Computed values

When VFeGaC (P-3m1) is calculated with r2SCAN meta-GGA, the formation energy from the elements is -0.26 eV atom⁻¹. When hexagonal titanium niobium selenide TiNb4Se8 (P63/mmc) is calculated with r²SCAN+rVV10, the formation energy from the elements is -1.16 eV atom⁻¹.